First-principles data

1. AlGa2In2Sb5 (No. 44): DFT (r2SCAN) cell volume V 627.4 Å³, number of atoms in the cell 20, volume per atom 31.37 Å³
2. MnSiO4 (No. 65): DFT-PBE cell volume V (Z = 2) 105.1 Å³
3. Li3Ca2 (No. 164): DFT-PBEsol cell volume V (Z = 1) 150.4 Å³, volume per atom 30.07 Å³
4. Ga3In2Cu3P2S6 (No. 121): r²SCAN+rVV10 cell volume V (64 atoms) 1285 Å³, volume per atom 20.08 Å³
5. antiperovskite SnSr3O: GAM cell volume V 144.9 Å³, number of formula units Z 1
6. Pb2Co (No. 140): SCAN+rVV10 cell volume V (12 atoms) 241.1 Å³
7. BiCr2AgBr8 (No. 97): DFT-PBEsol (remark: not the ground state) cell volume V (24 atoms) 639.2 Å³
8. NiGaGe (Cmce): DFT (r2SCAN) cell volume V (24 atoms) 345.4 Å³
9. AlInBeTe4 (No. 82): DFT (r2SCAN) cell volume V 432.2 Å³, number of atoms in the cell 14
10. antifluorite Mg2Sn (Fm-3m): DFT-PBEsol cell volume V (Z = 4) 306.3 Å³, volume per atom 25.52 Å³
11. grossite (Al4CaO7): RPBE cell volume V (48 atoms) 630.7 Å³
12. AlIn3PSb3 (No. 38): hybrid DFT (HSE06) cell volume V (16 atoms) 497.4 Å³